DFT results

At the r2SCAN+U level, orthorhombic Cr2TiO5 (space group Cmcm) shows a vibrational contribution to the entropy at 50 K of 2.4 J/(mol K), a vibrational contribution to the entropy at 100 K of 16.8 J/(mol K), a vibrational contribution to the entropy at 200 K of 65.6 J/(mol K), a vibrational contribution to the entropy at 298 K of 115.2 J/(mol K), a vibrational contribution to the entropy at 600 K of 231.2 J/(mol K) and a vibrational contribution to the entropy at 1000 K of 327.2 J/(mol K).

According to r2SCAN, CaAl2SiO6 (space group Cc) has a vibrational contribution to the entropy at 50 K of 3 J/(mol K), a vibrational contribution to the entropy at 100 K of 21 J/(mol K), a vibrational contribution to the entropy at 200 K of 77 J/(mol K), a vibrational contribution to the entropy at 298 K of 134 J/(mol K), a vibrational contribution to the entropy at 600 K of 270 J/(mol K) and a vibrational contribution to the entropy at 1000 K of 388 J/(mol K). In the lab, CaAl2SiO6 (Ca-Tschermak, C2/c) shows a standard entropy of 144.5 J/(mol K) (298 K).

At the r2SCAN level, rhombohedral SnNb2O6 (space group R3m) shows a vibrational contribution to the entropy at 50 K of 18.9 J/(mol K), a vibrational contribution to the entropy at 100 K of 55.8 J/(mol K), a vibrational contribution to the entropy at 200 K of 133.2 J/(mol K), a vibrational contribution to the entropy at 298 K of 197.1 J/(mol K), a vibrational contribution to the entropy at 600 K of 332.1 J/(mol K) and a vibrational contribution to the entropy at 1000 K of 441.9 J/(mol K).

According to r2SCAN+rVV10, triclinic Li2C2O2N8·4H2O (space group P-1) has a vibrational contribution to the entropy at 50 K of 23 J/(mol K), a vibrational contribution to the entropy at 100 K of 81 J/(mol K), a vibrational contribution to the entropy at 200 K of 205 J/(mol K), a vibrational contribution to the entropy at 298 K of 317 J/(mol K), a vibrational contribution to the entropy at 600 K of 590 J/(mol K) and a vibrational contribution to the entropy at 1000 K of 845 J/(mol K).

At the r2SCAN level, Li8N2Se (space group I41md) shows a vibrational contribution to the entropy at 50 K of 11 J/(mol K), a vibrational contribution to the entropy at 100 K of 43 J/(mol K), a vibrational contribution to the entropy at 200 K of 123 J/(mol K), a vibrational contribution to the entropy at 298 K of 196 J/(mol K), a vibrational contribution to the entropy at 600 K of 360 J/(mol K) and a vibrational contribution to the entropy at 1000 K of 494 J/(mol K).

At the r2SCAN+rVV10 level, triclinic C20H20MnN2O8 (space group P-1) shows a vibrational contribution to the entropy at 50 K of 56 J/(mol K), a vibrational contribution to the entropy at 100 K of 163 J/(mol K), a vibrational contribution to the entropy at 200 K of 347 J/(mol K), a vibrational contribution to the entropy at 298 K of 510 J/(mol K), a vibrational contribution to the entropy at 600 K of 959 J/(mol K) and a vibrational contribution to the entropy at 1000 K of 1423 J/(mol K).

According to r2SCAN, cubic ZrNi4Zn (space group F-43m) has a vibrational contribution to the entropy at 50 K of 13.8 J/(mol K), a vibrational contribution to the entropy at 100 K of 55.8 J/(mol K), a vibrational contribution to the entropy at 200 K of 132.0 J/(mol K), a vibrational contribution to the entropy at 298 K of 185.4 J/(mol K), a vibrational contribution to the entropy at 600 K of 285.6 J/(mol K) and a vibrational contribution to the entropy at 1000 K of 361.2 J/(mol K).

According to r2SCAN+rVV10, hexagonal La3HfSb5 (space group P63/mcm) has a vibrational contribution to the entropy at 50 K of 58.5 J/(mol K), a vibrational contribution to the entropy at 100 K of 162.0 J/(mol K), a vibrational contribution to the entropy at 200 K of 301.5 J/(mol K), a vibrational contribution to the entropy at 298 K of 387.9 J/(mol K), a vibrational contribution to the entropy at 600 K of 542.7 J/(mol K) and a vibrational contribution to the entropy at 1000 K of 657.0 J/(mol K).

According to r2SCAN+U, CaFe3O5 (space group Cmcm) has a vibrational contribution to the entropy at 50 K of 6.3 J/(mol K), a vibrational contribution to the entropy at 100 K of 34.2 J/(mol K), a vibrational contribution to the entropy at 200 K of 108.0 J/(mol K), a vibrational contribution to the entropy at 298 K of 172.8 J/(mol K), a vibrational contribution to the entropy at 600 K of 311.4 J/(mol K) and a vibrational contribution to the entropy at 1000 K of 422.1 J/(mol K).

At the r2SCAN+U level, cavoite (CaV3O7) shows a vibrational contribution to the entropy at 50 K of 11 J/(mol K), a vibrational contribution to the entropy at 100 K of 44 J/(mol K), a vibrational contribution to the entropy at 200 K of 124 J/(mol K), a vibrational contribution to the entropy at 298 K of 196 J/(mol K), a vibrational contribution to the entropy at 600 K of 355 J/(mol K) and a vibrational contribution to the entropy at 1000 K of 486 J/(mol K).

At the r2SCAN level, rhombohedral ZnPtF6 (space group R-3) shows a vibrational contribution to the entropy at 50 K of 16.0 J/(mol K), a vibrational contribution to the entropy at 100 K of 54.4 J/(mol K), a vibrational contribution to the entropy at 200 K of 129.6 J/(mol K), a vibrational contribution to the entropy at 298 K of 189.6 J/(mol K), a vibrational contribution to the entropy at 600 K of 314.4 J/(mol K) and a vibrational contribution to the entropy at 1000 K of 412.8 J/(mol K).

At the r2SCAN+U level, tetragonal VF2 (space group P42/mnm) shows a vibrational contribution to the entropy at 50 K of 3.6 J/(mol K), a vibrational contribution to the entropy at 100 K of 15.9 J/(mol K), a vibrational contribution to the entropy at 200 K of 43.5 J/(mol K), a vibrational contribution to the entropy at 298 K of 66.6 J/(mol K), a vibrational contribution to the entropy at 600 K of 114.0 J/(mol K) and a vibrational contribution to the entropy at 1000 K of 151.2 J/(mol K).

According to r2SCAN, trigonal Rb2PtF6 (space group P-3m1) has a vibrational contribution to the entropy at 50 K of 42.3 J/(mol K), a vibrational contribution to the entropy at 100 K of 107.1 J/(mol K), a vibrational contribution to the entropy at 200 K of 207.9 J/(mol K), a vibrational contribution to the entropy at 298 K of 280.8 J/(mol K), a vibrational contribution to the entropy at 600 K of 424.8 J/(mol K) and a vibrational contribution to the entropy at 1000 K of 536.4 J/(mol K).

At the r2SCAN+U level, rhombohedral SrNi(SO4)2 (space group R-3) shows a vibrational contribution to the entropy at 50 K of 16 J/(mol K), a vibrational contribution to the entropy at 100 K of 59 J/(mol K), a vibrational contribution to the entropy at 200 K of 145 J/(mol K), a vibrational contribution to the entropy at 298 K of 216 J/(mol K), a vibrational contribution to the entropy at 600 K of 376 J/(mol K) and a vibrational contribution to the entropy at 1000 K of 514 J/(mol K).

According to r2SCAN, orthorhombic Nb14S5 (space group Pnma) has a vibrational contribution to the entropy at 50 K of 28 J/(mol K), a vibrational contribution to the entropy at 100 K of 139 J/(mol K), a vibrational contribution to the entropy at 200 K of 361 J/(mol K), a vibrational contribution to the entropy at 298 K of 524 J/(mol K), a vibrational contribution to the entropy at 600 K of 840 J/(mol K) and a vibrational contribution to the entropy at 1000 K of 1077 J/(mol K).

At the r2SCAN level, B2 ZrOs shows a vibrational contribution to the entropy at 50 K of 4.6 J/(mol K), a vibrational contribution to the entropy at 100 K of 19.8 J/(mol K), a vibrational contribution to the entropy at 200 K of 46.6 J/(mol K), a vibrational contribution to the entropy at 298 K of 64.8 J/(mol K), a vibrational contribution to the entropy at 600 K of 98.6 J/(mol K) and a vibrational contribution to the entropy at 1000 K of 123.8 J/(mol K).